Computed values

With r2SCAN with spin–orbit coupling, we obtain for SrFeRuAs2 (I-4m2) an orbital magnetic moment of ruthenium with spins along [1 −1 0] of 0.011 Bohr magnetons and an orbital magnetic moment of ruthenium with spins along [110] of -0.004 Bohr magnetons.

Calculations on OsSi2 (Cmce) with r2SCAN yield a ΔE(VB1–VB2) of 0.07 eV.

With r2SCAN with spin–orbit coupling, we obtain for p-type transport in CeHf7O16 (P-1) a Seebeck coefficient at 900 K and a carrier concentration of 1e+18 cm⁻³ of 750 uV/K, a Seebeck coefficient at 900 K and a carrier concentration of 1e+19 cm⁻³ of 552 uV/K, a Seebeck coefficient at 900 K and a carrier concentration of 1e+20 cm⁻³ of 353 uV/K and a Seebeck coefficient at 900 K and a carrier concentration of 1e+21 cm⁻³ of 152 uV/K.

Calculations on Hf3PdCu2Al3 (P-62m) with r2SCAN yield an electric field gradient (EFG) Vzz at aluminum nuclei of 0.55 ×10²¹ V/m², an asymmetry parameter η of the Al EFG tensor of 0.93, an Al NQCC (absolute value) of 1.96 MHz and a position of the highest-frequency peak in the aluminum NQR spectrum of 0.525 MHz.

Calculations on KPbCrCl6 (P312) with r2SCAN+U+rVV10 yield a DOS effective mass md* of the conduction band of 11 m_0, an effective DOS Nc (T = 300 K) of 9.7e+20 cm^-3, a ΔE to next CB (same spin) of 0.02 eV, a valence-band hole effective mass of 16 m_0, a valence-band density-of-states effective mass of 15 m_0 and a VB effective density of states at 300 K of 1.5e+21 cm^-3.

Calculations on SnGe2As3 (C2/m) (at 600 K) with r2SCAN+rVV10 yield an intragrain lattice thermal conductivity along a for a grain size of 100 nm of 1.1 W/m-K, a grain-interior phonon thermal conductivity parallel to b at 100 nm grain size of 6.4 W/m-K and a κL along c in a single 100 nm grain of 1.5 W/m-K.

With PBEsol, we obtain for GaAlB3N5 (R3m) a direction-averaged hole mass mh (harmonic mean) of 0.972 m_0, a G_Hill of 163.4 GPa, a VRH-averaged elastic modulus E of 407.9 GPa, an elastic constant C11 of 486.1 GPa and an elastic constant C12 of 165.7 GPa.

With MS0, we obtain for ordered Sn0.25Si0.75 (P-4m2) (P = 1 GPa) an average volume per atom of 23.1 Å³/atom.

With r2SCAN, we obtain for LaAu4Cd2 (I4/mmm) a DOS at the Fermi level (SOC included) of 0.42 per eV per atom.

With r2SCAN+rVV10, we obtain for Y2ZrTe4 (C2/m) a real relative permittivity (n² − k²) at 633 nm of 7.3 and an Im(ε) at 633 nm of 8.0.

Calculations on Sr2RhPdH6 (I4/mmm) with r2SCAN yield a solar absorptance of an opaque sample of 41 %, a daylight transmission at 10 nm thickness of 66 %, a width of the hyperbolic frequency range of 0.18 eV and an average interband ε₂ between 800 and 2500 nm of 17.

Calculations on a neutral Ca vacancy (VCa) in CaZnSi2N4 (I-4) (40-atom supercell) with r2SCAN yield a M_tot per cell of 2 Bohr magnetons and a maximum local spin moment of 0.205 Bohr magnetons.

Calculations on the (-112) surface of Ge4Se3S (P-1) (ending in 2 Se over Se) with r2SCAN+rVV10 yield an isotropic part of the surface stress tensor (positive for tension) of 0.2 N/m.

With r2SCAN, we obtain for SrCu3O4 (Cmmm) (evaluated at temperature T = 600 K) a cutoff frequency for 50% of the phonon heat transport of 75 1/cm and a cutoff frequency for 90% of the phonon heat transport of 257 1/cm.

With r2SCAN+rVV10, we obtain for a-Hf25.3Ge8O66.7 (remark: a learned potential made the glass) a k_min(300 K) in the Cahill-Pohl model of 0.87 W/m-K, a Cahill–Pohl κ_min in the high-temperature limit of 0.96 W/m-K, a compressional wave velocity of 4.57 km/s and a transverse sound velocity of 2.43 km/s.

With r2SCAN, we obtain for BaSrGa3 (Cmcm) a DOS(EF) of 0.69 per eV per atom.